| crystal | space group | theory | result |
|---|---|---|---|
| triclinic Lu12CoTa3O28 | P1 | r²SCAN | cell volume (44 atoms) 548.2 Å³ |
| wurtzite AlN | P63mc | revTPSS | unit cell volume (4 atoms) 42.00 Å³; volume per atom 10.50 Å³ |
| monoclinic FePtSb6 | C2/m | r²SCAN | conventional cell volume 788.1 Å³; number of formula units Z 4 |
| cubic W6Cr6B | Fd-3m | PBE | volume of the conventional unit cell (Z = 8) 1394 Å³; volume per atom 13.40 Å³ |
| orthorhombic LiFeAsO4 | Imma | r²SCAN+U | unit cell volume (Z = 4) 284.5 Å³ |
| CeRh3B | Pm-3m | PBEsol | conventional cell volume (Z = 1) 72.92 Å³ |
| ScTaPd2Ga2 | Pmc21 | MACE-MPA-0 (machine-learned potential) | volume of the unit cell 200.0 Å³; number of atoms in the cell 12 |
| tetragonal Sr2Zn3Al4Si | P-4m2 | MACE-MPA-0 (machine-learned potential) | volume of the conventional unit cell (Z = 1) 208.5 Å³; volume per atom 20.85 Å³ |
| tetragonal Mn2Ni3Cu | P4/mmm | PBEsol | volume of the conventional unit cell (Z = 1) 65.32 Å³ |
| RbKRhCl6 | P312 | r²SCAN+rVV10 | unit-cell volume (9 atoms) 283.8 Å³ |
| orthorhombic Ni4Cu2Ag | Amm2 | PBEsol | unit cell volume (28 atoms) 323.0 Å³ |
| trigonal ZrSSe | P3m1 | PBE+D3(BJ) | cell volume V (6 atoms) 140.7 Å³; volume per atom 23.46 Å³ |